First-principles data

Nb2CsO4 (space group Pmm2), compare: mixture; PBEsol against the same mixture relaxed again; energy above the competing phase assemblage at the GGA-PBEsol level: -25 meV atom⁻¹